Calculated properties

## SbNbC<sub>2</sub>, sheet, 2L, θ = 180°, Sb atop Nb
PET-OMat-S+D3(BJ) (machine-learned potential) results
interlayer binding energy of the bilayer: 1.100 J/m^2

## MoSe<sub>2</sub>, sheet, 2L, θ = 180°, Se-over-hollow registry
PBE+D2 results
interlayer binding energy of the bilayer: 0.336 J/m^2

## WS2, sheet, two layers, turned 180°, S over W
PET-OMAD-S+D3(BJ) (machine-learned potential) results
interlayer binding energy of the bilayer: 0.879 J/m^2

## GeC, sheet, bilayer, parallel stacking, C over Ge
GFN1-xTB (tight binding) results
interlayer binding energy of the bilayer: 0.169 J/m^2

## Sb<sub>2</sub>Te<sub>3</sub>, sheet, bilayer, parallel stacking, Te over Sb
PBE+D3(BJ) results
interlayer binding energy of the bilayer: 0.398 J/m^2

## Sb₂SSeTe, two-dimensional crystal, two monolayers stacked with a 180° twist, tellurium above antimony
PET-OMAD-S+D3(BJ) (machine-learned potential) results
interlayer binding energy of the bilayer: 0.639 J/m^2

## CdI<sub>2</sub>, sheet, parallel-stacked bilayer with I directly above non-interfacial I
MACE-MPA-0+D3(BJ) (machine-learned potential) results
interlayer binding energy of the bilayer: 0.207 J/m^2

## Sb<sub>2</sub>Se<sub>3</sub>, sheet, double layer, interlayer rotation 180°, Se over a subsurface Se site
PET-OMat-S+D3(BJ) (machine-learned potential) results
interlayer binding energy of the bilayer: 0.356 J/m^2